DFT results

MgTaCo2 [Fm-3m] | PBEsol | elastic Debye temperature: 406.2 K
NNiSn3 [#63] | PBEsol | elastic Debye temperature: 276.4 K
CrGaV2O8 [C2/m] | PBEsol | elastic Debye temperature: 547.5 K
Ag2In3Ir [#10] | PBEsol | elastic Debye temperature: 186.9 K
BiCa2I [#166], on the lattice of Sr2BiI | r2SCAN | elastic Debye temperature: 113.5 K
lanthanum aluminate [#74] | PBEsol | elastic Debye temperature: 545.1 K
BrCaO [#12] | PBEsol | elastic Debye temperature: 169.4 K
Al2TaZn [#139] | WC | elastic Debye temperature: 447.7 K
WRh2Al [I4/mmm] | PBEsol | elastic Debye temperature: 363.6 K
InLaPd2 [#166] | PBEsol | elastic Debye temperature: 226.8 K
GaAlAs2 [P21/m] | PET-OMAD-S (machine-learned potential) | elastic Debye temperature: 303.6 K
AlNaTe4Zn2 [#121] | optPBE-vdW | elastic Debye temperature: 171.4 K
As2Li2RbSc [#164] | PBEsol | elastic Debye temperature: 301.3 K
AlAs5Ga4 [#119] | PET-OMAD-S (machine-learned potential) | elastic Debye temperature: 320.0 K
AuPSr2 [#166] | PET-OMAD-S (machine-learned potential) | elastic Debye temperature: 207.1 K
AlCsTe2 [#15] | HSE06 | elastic Debye temperature: 106.8 K
As2BrHSr4 [#166] | optB88-vdW | elastic Debye temperature: 211.1 K
B6CrNbTa4 [#10] | PBEsol | elastic Debye temperature: 564.4 K
alpha-osmium tetraphosphide [#14] | PBEsol | elastic Debye temperature: 548.3 K
MoNi4V [#47], 1 + 1 superlattice | PBEsol | elastic Debye temperature: 492.5 K
Ga2AlP2As [Imm2] | PET-OMAD-S (machine-learned potential) | elastic Debye temperature: 386.7 K
Ca3O5S [#44] | PBEsol | elastic Debye temperature: 466.2 K
B2La4O5 [#12] | SevenNet-l3i5 (machine-learned potential) | elastic Debye temperature: 365.8 K
OSiSr3 [#74] | MACE-MPA-0 (machine-learned potential) | elastic Debye temperature: 316.6 K